{"formula": "Ca4CdCu3O8", "sg": "I4/mmm, tetragonal", "xc": "MACE-MPA-0 (machine-learned potential)", "cell volume V [Å³]": 406.6, "number of formula units Z": 2, "volume per atom [Å³]": 12.71}
{"formula": "CHfNTi", "sg": "I-4m2, tetragonal", "xc": "HISS", "cell volume V (16 atoms) [Å³]": 173.8}
{"formula": "Ge2IrPd7Si6", "sg": "Pm, monoclinic", "xc": "PET-OMat-S (machine-learned potential)", "cell volume V (16 atoms) [Å³]": 246.1, "volume per atom [Å³]": 15.38}
{"formula": "CdKNaTe2", "sg": "C2/m, monoclinic", "xc": "PBE", "cell volume V (Z = 4) [Å³]": 726.6}